fluorite CaF2, copper interstitial, Δμ at the growth limit of lowest defect ΔHf
functional: r2SCAN with HSE06 band edges
defect formation energy ΔHD,q (q = +3, EF = EV): -5.08 eV
defect formation energy ΔHD,q (q = +2, EF = EV): -4.87 eV
defect formation energy ΔHD,q (q = +1, EF = EV): -1.87 eV
defect formation energy ΔHD,q (q = 0, EF = EV): 5.49 eV
defect formation energy ΔHD,q (q = -1, EF = EV): 12.99 eV

La2Ta3O8S2 [Pnnm], La vacancy, site 4g at 0.21 0.34 0, in the growth that favours it most
functional: r2SCAN with HSE06 band edges
defect formation energy ΔHD,q (q = -1, EF = EV): 1.15 eV

CuAu-ordered Ga2SbAs [P-4m2], antimony on the gallium site, Δμ at the growth limit of lowest defect ΔHf
functional: r2SCAN+rVV10 with HSE06 band edges
remark: further charges may be stable
defect formation energy ΔHD,q (q = +2, EF = EV): 1.05 eV
defect formation energy ΔHD,q (q = +1, EF = EV): 1.22 eV
defect formation energy ΔHD,q (q = 0, EF = EV): 1.66 eV

InBr3 [R-3], tin replacing indium, Δμ at the growth limit of lowest defect ΔHf
functional: r2SCAN+rVV10 with HSE06 band edges
defect formation energy ΔHD,q (q = +1, EF = EV): -1.24 eV
defect formation energy ΔHD,q (q = 0, EF = EV): 0.90 eV
defect formation energy ΔHD,q (q = -1, EF = EV): 3.36 eV

orthorhombic ZnSiN2 [Pna21], N on Zn's site, in the growth that favours it most
functional: r2SCAN with HSE06 band edges
defect formation energy ΔHD,q (q = -3, EF = EV): 17.93 eV

wolframite-type ScNbO4, interstitial scandium, Δμ at the growth limit of lowest defect ΔHf
functional: r2SCAN with HSE06 band edges
defect formation energy ΔHD,q (q = +3, EF = EV): -8.05 eV
defect formation energy ΔHD,q (q = +2, EF = EV): -4.40 eV
defect formation energy ΔHD,q (q = +1, EF = EV): -0.38 eV
defect formation energy ΔHD,q (q = 0, EF = EV): 3.93 eV

double perovskite Ba2DySbO6, oxygen vacancy defect, Δμ at the growth limit of lowest defect ΔHf
functional: r2SCAN with HSE06 band edges
remark: further charges may be stable
defect formation energy ΔHD,q (q = +2, EF = EV): -3.67 eV
defect formation energy ΔHD,q (q = +1, EF = EV): -1.13 eV
defect formation energy ΔHD,q (q = 0, EF = EV): 1.52 eV

Ca2Al2O5 [Fmmm], chlorine replacing oxygen, Wyckoff 16n, x = 0.22, y = 0, z = 0.11, optimum growth conditions for this defect to form
functional: r2SCAN with HSE06 band edges
remark: further charges may be stable
defect formation energy ΔHD,q (q = +1, EF = EV): -0.35 eV
defect formation energy ΔHD,q (q = -1, EF = EV): 9.23 eV

BeTe [F-43m], O on Te's site, in the growth that favours it most
functional: r2SCAN with HSE06 band edges
defect formation energy ΔHD,q (q = 0, EF = EV): 3.92 eV
defect formation energy ΔHD,q (q = -1, EF = EV): 5.65 eV
defect formation energy ΔHD,q (q = -2, EF = EV): 6.83 eV

SrCa8As6 [R-3], lithium replacing calcium, Wyckoff site 18f, x = 0.0, y = 0.34, z = 0.78, optimal growth conditions for forming this defect
functional: r2SCAN+rVV10 with HSE06 band edges
defect formation energy ΔHD,q (q = +1, EF = EV): 2.24 eV
defect formation energy ΔHD,q (q = 0, EF = EV): 1.49 eV
defect formation energy ΔHD,q (q = -1, EF = EV): 1.53 eV

stephanite (Ag5SbS4), sulfur vacancy defect, 4a site (0, 0.03, 0.65), most favorable growth conditions for the defect
functional: r2SCAN with HSE06 band edges
remark: further charges may be stable; From another starting structure this defect rearranged the whole cell, so a lower form exists, its energies are upper limits, and its levels may be wrong
defect formation energy ΔHD,q (q = +2, EF = EV): 0.24 eV
defect formation energy ΔHD,q (q = 0, EF = EV): 0.93 eV

Hf3ZrO8 [P-1], interstitial zirconium, Δμ at the growth limit of lowest defect ΔHf
functional: r2SCAN with HSE06 band edges
remark: further charges may be stable
defect formation energy ΔHD,q (q = -2, EF = EV): 15.21 eV

Ca4Si2O7F2 [P21/c], Al on Si's site, site 4e at 0.23 0.19 0.63, in the growth that favours it most
functional: r2SCAN with HSE06 band edges
defect formation energy ΔHD,q (q = 0, EF = EV): 2.03 eV
defect formation energy ΔHD,q (q = -1, EF = EV): 3.37 eV

NaVO2F2 [P21], N on O's site, site 2a at 0.41 0.51 0.86, in the growth that favours it most
functional: r2SCAN with HSE06 band edges
remark: further charges may be stable
defect formation energy ΔHD,q (q = +1, EF = EV): 1.55 eV

Ba2LaSbO6 [R-3], hydrogen interstitial, Δμ at the growth limit of lowest defect ΔHf
functional: r2SCAN with HSE06 band edges
defect formation energy ΔHD,q (q = +1, EF = EV): -1.65 eV
defect formation energy ΔHD,q (q = 0, EF = EV): 3.13 eV
defect formation energy ΔHD,q (q = -1, EF = EV): 6.20 eV

Ba2SiSe4 [P21/m], interstitial silicon, Δμ at the growth limit of lowest defect ΔHf
functional: r2SCAN+rVV10 with HSE06 band edges
defect formation energy ΔHD,q (q = +4, EF = EV): 0.00 eV
defect formation energy ΔHD,q (q = +3, EF = EV): 0.23 eV
defect formation energy ΔHD,q (q = +2, EF = EV): 0.21 eV
defect formation energy ΔHD,q (q = +1, EF = EV): 1.86 eV
defect formation energy ΔHD,q (q = 0, EF = EV): 2.96 eV
defect formation energy ΔHD,q (q = -1, EF = EV): 4.76 eV

CuInW2O8 [C2/c], nitrogen replacing oxygen, Wyckoff site 8f, x = 0.14, y = 0.05, z = 0.06, optimal growth conditions for forming this defect
functional: r2SCAN with HSE06 band edges
defect formation energy ΔHD,q (q = 0, EF = EV): 3.14 eV
defect formation energy ΔHD,q (q = -1, EF = EV): 3.23 eV

zinc-blende InP [F-43m], Cr on In's site, in the growth that favours it most
functional: r2SCAN+rVV10 with HSE06 band edges
defect formation energy ΔHD,q (q = +1, EF = EV): 1.18 eV
defect formation energy ΔHD,q (q = 0, EF = EV): 1.60 eV
defect formation energy ΔHD,q (q = -1, EF = EV): 2.66 eV
defect formation energy ΔHD,q (q = -2, EF = EV): 4.43 eV

GeSi7 [P-43m], antimony replacing germanium, Δμ at the growth limit of lowest defect ΔHf
functional: r2SCAN with HSE06 band edges
defect formation energy ΔHD,q (q = +1, EF = EV): 0.17 eV
defect formation energy ΔHD,q (q = 0, EF = EV): 1.10 eV

Zn3BeTe4 [I-42m], aluminum replacing beryllium, Δμ at the growth limit of lowest defect ΔHf
functional: r2SCAN+rVV10 with HSE06 band edges
defect formation energy ΔHD,q (q = +1, EF = EV): -0.84 eV
defect formation energy ΔHD,q (q = -1, EF = EV): 3.62 eV

SrC2O2N2 [R3c], lanthanum replacing strontium, μi fixed by the host's decomposition phases
functional: r2SCAN with HSE06 band edges
remark: further charges may be stable
defect formation energy ΔHD,q (q = +1, EF = EV): -2.37 eV

Cd4SeS3 [Pmn21], holmium replacing cadmium, 2a site (0, 0.16, 0), most favorable growth conditions for the defect
functional: r2SCAN+rVV10 with HSE06 band edges
defect formation energy ΔHD,q (q = +1, EF = EV): -0.69 eV
defect formation energy ΔHD,q (q = 0, EF = EV): 1.33 eV

ZnAl10O16 [R3m], interstitial zinc, Δμ at the growth limit of lowest defect ΔHf
functional: r2SCAN with HSE06 band edges
remark: further charges may be stable
defect formation energy ΔHD,q (q = +2, EF = EV): -6.37 eV
defect formation energy ΔHD,q (q = 0, EF = EV): 5.91 eV

rock-salt SrO [Fm-3m], N on O's site, in the growth that favours it most
functional: r2SCAN with HSE06 band edges
defect formation energy ΔHD,q (q = -1, EF = EV): 3.63 eV

Cs2Ac2ZrSe6 [C2/m], actinium vacancy defect, Δμ at the growth limit of lowest defect ΔHf
functional: r2SCAN+rVV10 with HSE06 band edges
remark: further charges may be stable
defect formation energy ΔHD,q (q = +3, EF = EV): 0.34 eV
defect formation energy ΔHD,q (q = +2, EF = EV): 0.97 eV
defect formation energy ΔHD,q (q = +1, EF = EV): 1.43 eV
defect formation energy ΔHD,q (q = 0, EF = EV): 2.79 eV
defect formation energy ΔHD,q (q = -1, EF = EV): 3.49 eV
defect formation energy ΔHD,q (q = -2, EF = EV): 5.14 eV

Cd2SnGeP4 [I-4], germanium vacancy defect, Δμ at the growth limit of lowest defect ΔHf
functional: r2SCAN with HSE06 band edges
defect formation energy ΔHD,q (q = +2, EF = EV): 1.02 eV
defect formation energy ΔHD,q (q = +1, EF = EV): 1.48 eV
defect formation energy ΔHD,q (q = 0, EF = EV): 1.54 eV
defect formation energy ΔHD,q (q = -1, EF = EV): 3.06 eV
defect formation energy ΔHD,q (q = -2, EF = EV): 4.54 eV

Pb4ZrTi3O12 [I4mm], aluminum replacing zirconium, Δμ at the growth limit of lowest defect ΔHf
functional: r2SCAN with HSE06 band edges
remark: further charges may be stable
defect formation energy ΔHD,q (q = +1, EF = EV): 1.57 eV
defect formation energy ΔHD,q (q = 0, EF = EV): 1.38 eV
defect formation energy ΔHD,q (q = -1, EF = EV): 1.49 eV

Ca5(BO3)3F [Cm], interstitial oxygen, Δμ at the growth limit of lowest defect ΔHf
functional: r2SCAN with HSE06 band edges
defect formation energy ΔHD,q (q = +1, EF = EV): 1.66 eV
defect formation energy ΔHD,q (q = 0, EF = EV): 2.44 eV
defect formation energy ΔHD,q (q = -1, EF = EV): 4.80 eV
defect formation energy ΔHD,q (q = -2, EF = EV): 6.91 eV

BaMg2Bi2 [P-3m1], tellurium replacing bismuth, Δμ at the growth limit of lowest defect ΔHf
functional: r2SCAN+rVV10 with HSE06 band edges
defect formation energy ΔHD,q (q = +1, EF = EV): -0.34 eV
defect formation energy ΔHD,q (q = 0, EF = EV): 0.77 eV

WZ AlAs, vanadium replacing aluminum, Δμ at the growth limit of lowest defect ΔHf
functional: r2SCAN with HSE06 band edges
defect formation energy ΔHD,q (q = +2, EF = EV): 1.58 eV
defect formation energy ΔHD,q (q = +1, EF = EV): 1.24 eV
defect formation energy ΔHD,q (q = 0, EF = EV): 1.29 eV
defect formation energy ΔHD,q (q = -1, EF = EV): 3.00 eV
defect formation energy ΔHD,q (q = -2, EF = EV): 5.70 eV

Ge3O4 [P42/mbc], hydrogen interstitial, Δμ at the growth limit of lowest defect ΔHf
functional: r2SCAN with HSE06 band edges
defect formation energy ΔHD,q (q = +1, EF = EV): -0.11 eV
defect formation energy ΔHD,q (q = 0, EF = EV): 2.23 eV
defect formation energy ΔHD,q (q = -1, EF = EV): 3.74 eV

Mg4TeSe3 [R3m], fluorine replacing selenium, 3a site (0, 0, 0.81), most favorable growth conditions for the defect
functional: r2SCAN+rVV10 with HSE06 band edges
defect formation energy ΔHD,q (q = +1, EF = EV): 0.24 eV
defect formation energy ΔHD,q (q = 0, EF = EV): 2.08 eV
defect formation energy ΔHD,q (q = -1, EF = EV): 4.20 eV